DFT results

The (105) facet of tetragonal SrRh2P2 [I4/mmm] was studied in DFT (r2SCAN), where its work function equals 3.24 eV. Within DFT (r2SCAN), the (100) surface of Pd5CdP [P4/mmm] (ending in Pd3P over Pd2Cd) is found to have a work function of 4.90 eV. Within DFT (PBEsol), the (010) facet of orthorhombic Ba2ZnAl2 [Immm] (6.8 Å film) is found to have a work function of 2.73 eV. The (010) facet of monoclinic Fe3Si4 [C2/m] (7.2 Å film) was studied in HISS, where its work function equals 4.54 eV. Within DFT (r2SCAN), the (332) surface of Co2B [I4/mcm] is found to have a work function of 4.90 eV. Within DFT (r2SCAN), the (100) surface of C15 HfNi2 [Fd-3m] (ending in half a plane of Hf over 2 Ni) is found to have a work function of 4.02 eV. Within DFT (r2SCAN), the (113) facet of tetragonal YCu6Ge2 [P4/mmm] is found to have a work function of 4.23 eV. Within rVV10, a sheet of Mn2SSe2 [R-3m] (2 layers) is found to have a work function of 5.40 eV. Within DFT (r2SCAN), the (100) facet of CuAl2-type iron digermanide (Ge-terminated, with Fe beneath) is found to have a work function of 4.88 eV. The (110) surface of Ti3Pt [Pm-3n] was studied in DFT (r2SCAN), where its work function equals 3.59 eV. The (001) facet of tetragonal molybdenum phosphide [I4_1md] (Mo-terminated, with P beneath) was studied in DFT (r2SCAN), where its work function equals 4.30 eV. Within DFT (r2SCAN), the (100) facet of orthorhombic plutonium monosilicide [Pnma] (Pu-terminated, with Si beneath) is found to have a work function of 2.28 eV. Within r2SCAN+rVV10, the (10-11) facet of NiAs-type chromium(II) selenide [P6_3/mmc] is found to have a work function of 4.03 eV. Within DFT (r2SCAN), the (001) facet of tetragonal BaRhSiH [P4/nmm] is found to have a work function of 2.68 eV. Within r2SCAN+rVV10, the (010) facet of orthorhombic Rh5CuIn6 [Pmmn] is found to have a work function of 4.69 eV. The (100) facet of tetragonal HoGa6 [P4/nbm] was studied in DFT (r2SCAN), where its work function equals 4.11 eV.